When Pu₇O₁₂ (R3̄) is calculated with r2SCAN+U, the occupation n_6d per Pu atom is 1.3, the band center ε_6d − EF of occupied Pu states is -4.94 eV, the occupation n_5f per Pu atom is 5.0, the band center ε_5f − EF of occupied Pu states is -1.79 eV, the occupation n_2p per O atom is 4.7 and the band center ε_2p − EF of occupied O states is -4.34 eV.
When CrRhCl₆ (C2) is calculated with r2SCAN+U+rVV10, the occupation n_3d per Cr atom is 4.5, the occupied Cr 3d band centre relative to the VBM is -2.72 eV, the occupation n_4d per Rh atom is 7.6, the occupied Rh 4d band centre relative to the VBM is -2.17 eV, the occupation n_3p per Cl atom is 5.3 and the occupied Cl 3p band centre relative to the VBM is -2.93 eV.
We ran r2SCAN on Au₂Zn₃Ga (Pmc2₁) and found that its occupation n_4p per Ga atom is 2.5 and its band center ε_4p − EF of occupied Ga states is -4.12 eV.
When GdPd₂O₄ (I4₁/a) is calculated with r2SCAN, the occupation n_5d per Gd atom is 1.1, the band center ε_5d − EF of occupied Gd states is -3.66 eV, the occupation n_4f per Gd atom is 7.1, the band center ε_4f − EF of occupied Gd states is -2.91 eV, the occupation n_4d per Pd atom is 8.4 and the band center ε_4d − EF of occupied Pd states is -2.81 eV.
We ran r2SCAN on ScPdSb (P6₃mc) and found that its occupation n_3d per Sc atom is 1.8, its band center ε_3d − EF of occupied Sc states is -2.87 eV, its occupation n_4d per Pd atom is 9.3, its band center ε_4d − EF of occupied Pd states is -4.23 eV, its occupation n_5s per Sb atom is 1.5 and its band center ε_5s − EF of occupied Sb states is -10.81 eV.
We ran r2SCAN on Bi2CdNpO8 (Cmmm) and found that its occupation n_6s per Bi atom is 1.5, its band center ε_6s − EF of occupied Bi states is -9.00 eV, its occupation n_6p per Bi atom is 1.1, its band center ε_6p − EF of occupied Bi states is -4.87 eV, its occupation n_4d per Cd atom is 9.9 and its band center ε_4d − EF of occupied Cd states is -7.31 eV.
When Ba3ZnPtO6 (R-3c) is calculated with r2SCAN, the occupation n_2p per O atom is 5.2 and the occupied O 2p band centre relative to the VBM is -2.54 eV.
When Hf₂Zr₈MnSb₅ (I422) is calculated with r2SCAN, the occupation n_5s per Sb atom is 1.4, the band center ε_5s − EF of occupied Sb states is -10.41 eV, the occupation n_5p per Sb atom is 3.6 and the band center ε_5p − EF of occupied Sb states is -3.82 eV.
When AuBiSb (C2) is calculated with r2SCAN+rVV10, the occupation n_5s per Sb atom is 1.8, the band center ε_5s − EF of occupied Sb states is -9.43 eV, the occupation n_5p per Sb atom is 3.3 and the band center ε_5p − EF of occupied Sb states is -3.33 eV.
When MgNiCuIn (F-43m) is calculated with r2SCAN, the occupation n_5p per In atom is 3.1 and the band center ε_5p − EF of occupied In states is -3.34 eV.
We ran r2SCAN on LaMoPO (P4/nmm) and found that its occupation n_3p per P atom is 3.6, its band center ε_3p − EF of occupied P states is -3.70 eV, its occupation n_2p per O atom is 4.6 and its band center ε_2p − EF of occupied O states is -3.82 eV.
When LaCu₆In₆ (Immm) is calculated with r2SCAN, the occupation n_5s per In atom is 1.2, the band center ε_5s − EF of occupied In states is -5.80 eV, the occupation n_5p per In atom is 2.3 and the band center ε_5p − EF of occupied In states is -3.43 eV.
We ran r2SCAN+U on FrFeVF₆ (Imma) and found that its occupation n_3d per Fe atom is 6.1, its occupied Fe 3d band centre relative to the VBM is -3.22 eV, its occupation n_3d per V atom is 2.9, its occupied V 3d band centre relative to the VBM is -2.81 eV, its occupation n_2p per F atom is 5.7 and its occupied F 2p band centre relative to the VBM is -5.34 eV.
We ran r2SCAN on LaGaIrO₆ (P3̄1c) and found that its occupation n_4p per Ga atom is 0.7, its occupied Ga 4p band centre relative to the VBM is -4.23 eV, its occupation n_5d per Ir atom is 6.0, its occupied Ir 5d band centre relative to the VBM is -4.86 eV, its occupation n_2p per O atom is 4.8 and its occupied O 2p band centre relative to the VBM is -2.93 eV.
We ran r2SCAN on Zr₄IrAu (F4̄3m) and found that its occupation n_4d per Zr atom is 3.0, its band center ε_4d − EF of occupied Zr states is -2.07 eV, its occupation n_5d per Ir atom is 7.9, its band center ε_5d − EF of occupied Ir states is -3.52 eV, its occupation n_5d per Au atom is 9.5 and its band center ε_5d − EF of occupied Au states is -5.29 eV.
When CsFeVF₆ (Imma) is calculated with r2SCAN+U, the occupation n_5p per Cs atom is 6.0, the occupied Cs 5p band centre relative to the VBM is -8.20 eV, the occupation n_3d per Fe atom is 6.1, the occupied Fe 3d band centre relative to the VBM is -3.23 eV, the occupation n_3d per V atom is 2.9 and the occupied V 3d band centre relative to the VBM is -2.83 eV.